YNaSiO4 in Pnma (300 K) was studied in r²SCAN, where its frequency below which heat is carried in 100 nm grains (50%) equals 89 cm-1 and its frequency below which heat is carried in 100 nm grains (90%) equals 215 cm-1.
InCoLa3S7 in P63 (300 K) was studied in r²SCAN, where its frequency below which heat is carried in 100 nm grains (50%) equals 35 cm-1 and its frequency below which heat is carried in 100 nm grains (90%) equals 96 cm-1.
Within r²SCAN, RuSeS in P213 (300 K) is found to have a frequency below which heat is carried in 100 nm grains (50%) of 106 cm-1 and a frequency below which heat is carried in 100 nm grains (90%) of 173 cm-1.
Within r²SCAN, Cr2MnS4 in C2/m (600 K) is found to have a frequency below which heat is carried in 100 nm grains (50%) of 86 cm-1 and a frequency below which heat is carried in 100 nm grains (90%) of 204 cm-1.
Sr4SbPO in I4mm (300 K) was studied in r²SCAN+rVV10, where its frequency below which heat is carried in 100 nm grains (50%) equals 66 cm-1 and its frequency below which heat is carried in 100 nm grains (90%) equals 299 cm-1.
LiHoO2 in P21/c (at 600 K) was studied in r²SCAN, where its frequency below which heat is carried in 100 nm grains (50%) equals 66 cm-1 and its frequency below which heat is carried in 100 nm grains (90%) equals 304 cm-1.
Within r²SCAN+rVV10, Te in R-3 (300 K) is found to have a frequency below which heat is carried in 100 nm grains (50%) of 35 cm-1 and a frequency below which heat is carried in 100 nm grains (90%) of 85 cm-1.
Pd3As2O8 in P-1 (300 K) was studied in r²SCAN, where its frequency below which heat is carried in 100 nm grains (50%) equals 69 cm-1 and its frequency below which heat is carried in 100 nm grains (90%) equals 168 cm-1.
Within r²SCAN+U, Mn2Sr2O5 in Pbam (600 K) is found to have a frequency below which heat is carried in 100 nm grains (50%) of 93 cm-1 and a frequency below which heat is carried in 100 nm grains (90%) of 310 cm-1.
Within r²SCAN+U, MnAlO5P in P21/c (300 K) is found to have a frequency below which heat is carried in 100 nm grains (50%) of 78 cm-1 and a frequency below which heat is carried in 100 nm grains (90%) of 228 cm-1.
Cs2La2CeS6 in C2/m (at 600 K) was studied in r²SCAN+rVV10, where its frequency below which heat is carried in 100 nm grains (50%) equals 63 cm-1 and its frequency below which heat is carried in 100 nm grains (90%) equals 117 cm-1.
Within r²SCAN+rVV10, MnInAlTe4 in I-4 (at 300 K) is found to have a frequency below which heat is carried in 100 nm grains (50%) of 33 cm-1 and a frequency below which heat is carried in 100 nm grains (90%) of 63 cm-1.